[hybrid DFT (HSE06)] wurtzite AlN (P6₃mc), Zr_{Al}-S_{N} complex: transition level above valence band (+2/+1) = 3.47 eV, transition level below conduction band (+2/+1) = 2.13 eV, transition level above valence band (+1/0) = 4.36 eV, transition level below conduction band (+1/0) = 1.24 eV, transition level above valence band (0/-1) = 5.54 eV, transition level below conduction band (0/-1) = 0.06 eV
[hybrid DFT (HSE06)] Ba3AlN3 (C2/m): theoretical band gap = 1.78 eV
[DFT (PBEsol)] SrCuInSe₃ (P2₁/m): elastic Debye temperature = 240.2 K
[SevenNet-0 (machine-learned potential)] NaAg₁₁Sb₄O₁₆ (P2): highest zone-centre vibration of the computed cell = 563.1 cm⁻¹
[BEEF-vdW, with its ensemble's spread] corundum-type V₂O₃: energy of formation = -2.28 eV/atom; vs expt.: formation enthalpy = -290 kcal/mol (298 K)
[DFT (r2SCAN)] PbGd₂O₂ (I4/mmm): energy of formation = -2.72 eV/atom
[M08-HX] MnGa2S2Se2 (P1): largest spin moment on one atom = 4.505 μB
[DFT (r2SCAN)] Nb3MoRu2 (Cmmm): resistivity times mean free path along worst axis = 22.7 ×10⁻¹⁶ Ω m²
[r2SCAN+rVV10] glassy SiO₂–P₂O₅ (82.4 mol% SiO₂, 17.6 mol% P₂O₅) (remark: a learned potential made the glass): density = 2.39 g/cm³
[MACE-MPA-0 (machine-learned potential)] Hf₅ZrO₃ (R3): volume = 15.6 Å³/atom
[r2SCAN+rVV10] MgGe₂Br₆ (C2/m): energy above hull = 14 meV/atom, cohesive energy = 3.02 eV/atom, density = 4.21 g/cm³
[derived from DFT (r2SCAN)] RbLi(NO₃)₂ (P4̄m2): band gap of the r2SCAN run from which G0W0 starts = 3.94 eV
[a learned potential] amorphous Al69Si31 oxide: density = 2.697 g/cm³, number density = 80.159 atoms/nm³, mean coordination of the cations = 4.300
[DFT (r2SCAN)] Ca3ZnAl4O10 (Pca21): powder d = 0.05 pm/V, largest d with pump and harmonic polarised alike = 0.08 pm/V, Miller ratio = 0.007 pm/V
[DFT (r2SCAN)] Sr₂Pb₂SmCu₃O₈ (P4/mmm): distance to the next valence band of its spin = 0.00 eV
[DFT (r2SCAN)] CrRh3 (P63/mmc): energy of formation = -0.13 eV/atom